Calculated properties

melt-quenched amorphous Si₀.₆₂Al₀.₃₈O₀.₅₃N₀.₈₆ / r2SCAN+rVV10 (remark: a learned potential made the glass; this method failed its lab check; its conductivities tend to be low) / Allen-Feldman thermal conductivity (600 K): 1.65 W/(m K)
melt-quenched amorphous In₂O₃-Ga₂O₃-ZnO (33.3 mol% ZnO and 20 mol% Ga₂O₃, balance In₂O₃) / r2SCAN+rVV10 (remark: a learned potential made the glass; this method failed its lab check; its conductivities tend to be low) / Allen-Feldman thermal conductivity (100 K): 0.456 W/(m K) / Allen-Feldman thermal conductivity (150 K): 0.589 W/(m K) / Allen-Feldman thermal conductivity (200 K): 0.678 W/(m K) / Allen-Feldman thermal conductivity (250 K): 0.739 W/(m K) / Allen-Feldman thermal conductivity (400 K): 0.832 W/(m K) / Allen-Feldman thermal conductivity (500 K): 0.859 W/(m K)
amorphous Al60Hf40 oxide / r2SCAN+rVV10 (remark: a learned potential made the glass; this method failed its lab check; its conductivities tend to be low) / Allen-Feldman thermal conductivity (100 K): 0.382 W/(m K) / Allen-Feldman thermal conductivity (150 K): 0.586 W/(m K) / Allen-Feldman thermal conductivity (200 K): 0.751 W/(m K) / Allen-Feldman thermal conductivity (250 K): 0.877 W/(m K) / Allen-Feldman thermal conductivity (400 K): 1.09 W/(m K) / Allen-Feldman thermal conductivity (500 K): 1.16 W/(m K)
melt-quenched amorphous C₆₅H₂₁Si₁₄ (mass density 1.864 g cm⁻³) / r2SCAN+rVV10 (remark: a learned potential made the glass; this method failed its lab check; its conductivities tend to be low) / Allen-Feldman thermal conductivity (100 K): 0.350 W/(m K) / Allen-Feldman thermal conductivity (150 K): 0.532 W/(m K) / Allen-Feldman thermal conductivity (200 K): 0.672 W/(m K) / Allen-Feldman thermal conductivity (250 K): 0.778 W/(m K) / Allen-Feldman thermal conductivity (400 K): 0.969 W/(m K) / Allen-Feldman thermal conductivity (500 K): 1.04 W/(m K)
melt-quenched amorphous ZnO-MgO-Ga₂O₃-Al₂O₃ (molar ratio 64.4:22.6:7.9:5.1) / r2SCAN+rVV10 (remark: a learned potential made the glass; this method failed its lab check; its conductivities tend to be low) / Allen-Feldman thermal conductivity (100 K): 0.466 W/(m K) / Allen-Feldman thermal conductivity (150 K): 0.617 W/(m K) / Allen-Feldman thermal conductivity (200 K): 0.718 W/(m K) / Allen-Feldman thermal conductivity (250 K): 0.787 W/(m K) / Allen-Feldman thermal conductivity (400 K): 0.892 W/(m K) / Allen-Feldman thermal conductivity (500 K): 0.924 W/(m K)
melt-quenched amorphous TiO₂-SiO₂ (molar ratio 61:39) / r2SCAN+rVV10 (remark: a learned potential made the glass; this method failed its lab check; its conductivities tend to be low) / Allen-Feldman thermal conductivity (600 K): 1.16 W/(m K)
melt-quenched amorphous SnO₂-GeO₂-In₂O₃-Ga₂O₃ (molar ratio 39:35.2:13.8:11.9) / r2SCAN+rVV10 (remark: a learned potential made the glass; this method failed its lab check; its conductivities tend to be low) / Allen-Feldman thermal conductivity (600 K): 0.830 W/(m K)
melt-quenched amorphous In₂O₃-ZnO (37 mol% In₂O₃, balance ZnO) / r2SCAN+rVV10 (remark: a learned potential made the glass; this method failed its lab check; its conductivities tend to be low) / Allen-Feldman thermal conductivity (100 K): 0.469 W/(m K) / Allen-Feldman thermal conductivity (150 K): 0.607 W/(m K) / Allen-Feldman thermal conductivity (200 K): 0.700 W/(m K) / Allen-Feldman thermal conductivity (250 K): 0.762 W/(m K) / Allen-Feldman thermal conductivity (400 K): 0.854 W/(m K) / Allen-Feldman thermal conductivity (500 K): 0.881 W/(m K)